VAsTe in Immm was studied in r²SCAN, where its density of electronic states at εF equals 0.31 per eV per atom.